Simulation summary

CoPtNi₄Si₆ [Pmm2, No. 25] by SevenNet-l3i5 (machine-learned potential) → unit-cell volume 143.2 Å³, number of atoms in the cell 12, volume per atom 11.93 Å³
Ta₄RhCo [P4/mcc, No. 124] by GGA-PBEsol → unit-cell volume 190.7 Å³, number of formula units Z 2, volume per atom 15.89 Å³
CsGeO [I4/mmm, No. 139] by MACE-MPA-0 (machine-learned potential) (remark: doubtful: it relaxed to a cell whose proportions differ from the given one's by over 8%) → unit-cell volume (Z = 4) 417.7 Å³
SnGeSi6O16 [C2] by MACE-MPA-0 (machine-learned potential) → unit-cell volume 797.3 Å³, number of formula units Z 2